DFT results

ZnC4N2H4I2 in P2_1/m was studied in r2SCAN+rVV10, where its energy above hull (E_hull) equals 201 meV atom⁻¹, its cohesive energy equals 4.34 eV atom⁻¹, its calculated density equals 3.11 g/cm3 and its ΔHf (incl. SOC) equals -0.159 eV atom⁻¹.
SrAlO3 in Pm-3m ([110], [001] shear strain component = +4.5%) was studied in PBEsol (remark: without LO-TO splitting), where its ω_max(Γ) equals 642 cm^-1.
Within r²SCAN, CaAu3Al3 in P21/m is found to have a real part of the dielectric function at 633 nm of -12 and an imaginary part of the dielectric constant at a wavelength of 633 nm of 15.
Sr4ZnGa3 in Imm2 was studied in r²SCAN, where its R at λ = 450 nm equals 51 %, its R at λ = 550 nm equals 51 %, its R at λ = 633 nm equals 51 % and its R at λ = 650 nm equals 50 %.
Pb3TcO6 in Cmc2_1 was studied in r2SCAN+rVV10, where its magnetic moment per atom equals 0.00 Bohr magnetons per atom.
Ca5InAl2 (110) in I4/mcm (Al termination above Ca4Al2) was studied in r²SCAN, where its work function φ equals 3.75 eV.
Within r2SCAN + spin-orbit coupling, TaV6Ru5 in Immm is found to have a MCA constant of 0.11 MJ/m³, an E_MAE of 0.018 meV per magnetic atom and a total spin magnetisation (μ₀M_spin) of 0.14 T.
Within r²SCAN, La4RuPd3 in Pmm2 is found to have a R at λ = 450 nm of 47 %, a R at λ = 550 nm of 52 %, a R at λ = 633 nm of 53 % and a R at λ = 650 nm of 53 %.
Within MACE-MPA-0 (machine-learned potential), CaLaGa4 in F-43m is found to have a formation enthalpy of -0.52 eV atom⁻¹.
La2NiIr4Sb3 in P-4m2 was studied in r²SCAN, where its magnetic moment per atom equals 0.00 Bohr magnetons per atom.
Within r2SCAN+D3(BJ)-ATM, Mg3HfZrTiN6 in C2 is found to have a hole effective mass mh* harmonically averaged over directions of 0.468 m_e.
Within WC, Hf3Sn in Pm-3n is found to have a DOS near EF (about ±0.2 eV) of 1.245 states/eV per atom.
Within r²SCAN, ScAlGe in P-62m is found to have a formation enthalpy of -0.58 eV atom⁻¹.
Mg6Sn5Bi in Immm was studied in r²SCAN, where its DOS at EF equals 0.40 per eV per atom.
CuPtCrO6 in C2/c was studied in r2SCAN+U, where its electric field gradient Vzz at Cu equals -14.9 ×10²¹ V/m², its Cu quadrupolar asymmetry parameter ηQ equals 0.37, its Cu quadrupolar coupling constant CQ (absolute value) equals 79.2 MHz, its highest nuclear quadrupole resonance frequency of copper equals 40.5 MHz, its electric field gradient Vzz at Cr equals 3.41 ×10²¹ V/m² and its Cr quadrupolar asymmetry parameter ηQ equals 0.36.
Within r2SCAN+rVV10, glassy Hf23.9Sc10.5Zr3O48.8N13.8 (remark: a learned potential made the glass) is found to have a dielectric constant (electronic part) of 5.16 and a static permittivity εs of 24.2.